Calculated properties

Calculations on tetragonal Fe$_{3}$Sc$_{2}$Si$_{3}$ in P4/nmm, tetragonal with r2SCAN yield a formation energy of -0.5 eV per atom. Calculations on hexagonal Ni$_{4}$RhTi in P6/mmm, hexagonal with r2SCAN yield a n(Ti 3d) per atom summed over filled states of 2.9, a Ti 3d-band center vs. E$_{F}$ (occupied states) of -2.63 eV, a n(Ni 3d) per atom summed over filled states of 8.8, a Ni 3d-band center vs. E$_{F}$ (occupied states) of -2.06 eV, a n(Rh 4d) per atom summed over filled states of 8.4 and a Rh 4d-band center vs. E$_{F}$ (occupied states) of -3.22 eV. With r2SCAN+rVV10, we obtain for non-crystalline B$_{64}$N$_{7}$H$_{29}$ (mass density 2.025 g cm⁻³) (remark: a learned potential made the glass; this method failed its lab check; its conductivities tend to be low) a κ$_{AF}$ at 300 K of 1.03 W/m·K and a coefficient of thermal diffusivity at 300 K of 0.426 mm²/s. Calculations on a neutral Al vacancy in orthorhombic strontium thioaluminate in Cccm, orthorhombic (28-atom cell) with HSE06 yield a calculated largest E$_{g}$ near the Fermi energy of 2.059 eV and a calculated gap between the highest occupied and lowest unoccupied levels of 0.000 eV. Calculations on cubic H$_{6}$Li$_{4}$Mn in Im-3m, cubic with r2SCAN yield a n(Mn 3d) per atom summed over filled states of 6.2, a centre of gravity of the occupied Mn 3d states with respect to the top of the valence band of -1.39 eV, a n(H 1s) per atom summed over filled states of 1.4 and a centre of gravity of the occupied H 1s states with respect to the top of the valence band of -4.12 eV. Calculations on monoclinic Cu$_{4}$S$_{3}$Se$_{3}$Zr$_{2}$ in Cm, monoclinic (-4.5% biaxial strain in the (001) plane, other dimensions held) with PET-MAD-S 1.6 (machine-learned potential) yield a lowest zone-center optical phonon frequency (negative if imaginary) of 25.31 cm^-1. With HSE06+SOC, we obtain for p-type carriers in tetragonal PbPt$_{5}$Si in P4/mmm, tetragonal a thermopower S with 1e+18 carriers/cm³ at 900 K of -1 μV K⁻¹, a thermopower S with 1e+19 carriers/cm³ at 900 K of -1 μV K⁻¹, a thermopower S with 1e+20 carriers/cm³ at 900 K of 0 μV K⁻¹ and a thermopower S with 1e+21 carriers/cm³ at 900 K of 9 μV K⁻¹. With r2SCAN, we obtain for orthorhombic Nb$_{2}$SnTa in Ama2, orthorhombic a n(Sn 5p) per atom summed over filled states of 2.9 and a Sn 5p-band center vs. E$_{F}$ (occupied states) of -3.28 eV.